DFT results

tetragonal BaCu₂BS₄ [I-42m] was studied in r2SCAN, where its modulus of rigidity (G) equals 29.5 GPa, its tensile modulus equals 78.3 GPa, its Poisson's ratio equals 0.32, its crystallographic density Dx equals 4.47 g/cc, its bulk modulus equals 71.8 GPa and its universal anisotropic index equals 0.75. Within r²SCAN+rVV10, orthorhombic C₄H₃CuI₂N₂ [P2₁2₁2₁] is found to have a me*[010] of 2.5 m0 and an effective mass of electrons along the crystallographic a axis of 4.5 m0. Within r²SCAN+D3(BJ), monoclinic C₆H₈N₂O₂ [P2₁/c] ((001) plane strained biaxially by +2.4%) (remark: doubtful: the cell may not be fully relaxed) is found to have an electron band mass of 2.78 m0. Within r2SCAN, orthorhombic Ba₃Pd₆In₅ [Immm] is found to have a bare Drude plasma energy of 3.63 eV, a lowest bare plasma energy over all polarisations of 3.22 eV, a lowest plasmon energy of 10.05 eV, a localized surface plasmon resonance quality factor −ε1/ε2 at 633 nm of 0.40, a solar absorptance αs (opaque) of 38 % and a visible light transmittance of a 10 nm film of 35 %. orthorhombic Ca₂Fe₂O₅ (dicalcium ferrite) [Pnma] was studied in r²SCAN+U, where its electron effective mass for density of states calculations equals 12 m0, its effective conduction band density of states (300 K) equals 9.9e+20 cm⁻³, its energy offset of the next same-spin conduction band equals 0.00 eV, its mh* equals 0.78 m0, its density of states effective mass of holes equals 2.0 m0 and its valence band effective density of states Nv at room temperature equals 6.9e+19 cm⁻³. Within r2SCAN, tetragonal Cu₅GaAl₂ [I4/mmm] is found to have a CIELAB lightness L* of 82, an a* (CIELAB colour) of 2, a yellowness (b*) of 1 and a C*ab of 2. Within HSE06, Si on B's site in CsTaB2O6 [Pmn21] is found to have an ε(+/0) − Ev of 3.26 eV, an Ec − ε(+/0) of 1.67 eV, an ε(0/-) − Ev of 3.39 eV and an Ec − ε(0/-) of 1.55 eV. Within r²SCAN-L, BaSi2 [P6/mmm] is found to have a DOS near EF (about ±0.4 eV) of 0.555 states/eV per atom. rhombohedral InRuF₆ [R-3] was studied in r2SCAN, where its valence band effective density of states Nv at room temperature equals 2.2e+21 cm⁻³, its energy separation to the next valence band of the same spin equals 0.00 eV and its magnitude of the VBM offset between spin channels equals 0.43 eV. Pb substituting for Ga in Na3GaF6 [R-3] (1 in 4) was studied in PBEsol, where its theoretical largest energy gap near the Fermi level equals 3.075 eV and its theoretical ε(lowest unoccupied) − ε(highest occupied) equals 0.242 eV. Within r²SCAN+U, monoclinic V₃OF₅ [C2/m] is found to have an electron band mass of 2.70 m0. Within r2SCAN, monoclinic beta-molybdic oxide is found to have a 11 component of the elastic stiffness tensor in Voigt notation of 85.1 GPa, a 12 component of the elastic stiffness tensor in Voigt notation of 10.1 GPa, a 13 component of the elastic stiffness tensor in Voigt notation of 25.4 GPa, a 22 component of the elastic stiffness tensor in Voigt notation of 67.9 GPa, a 23 component of the elastic stiffness tensor in Voigt notation of -19.0 GPa and a 33 component of the elastic stiffness tensor in Voigt notation of 171 GPa.